DFT results

Q: What does r2SCAN+rVV10 give for KAgUS3 in Cmcm?
A: The N$_{v}$ at 300 K is 2.1e+20 cm^-3, the energy separation to the next valence band of the same spin is 0.01 eV and the magnitude of the VBM offset between spin channels is 1.09 eV.

Q: What does r2SCAN+rVV10 give for Pr(ClO$_{3}$)$_{3}$·2H$_{2}$O in No. 19?
A: The N$_{v}$ at 300 K is 1.8e+21 cm^-3 and the E(VB) − E(VB−1) is 0.00 eV.

Q: What does r2SCAN+rVV10 give for Na$_{2}$PbNpCl$_{8}$ in No. 10?
A: The N$_{v}$ at 300 K is 1.8e+20 cm^-3, the energy separation to the next valence band of the same spin is 0.39 eV and the magnitude of the VBM offset between spin channels is 0.01 eV.

Task: estimate the r2SCAN+U result for U2(PO4)3 in Cc.
Answer: N$_{v}$ at 300 K 4.6e+20 cm^-3, energy separation to the next valence band of the same spin 0.00 eV and magnitude of the VBM offset between spin channels 2.30 eV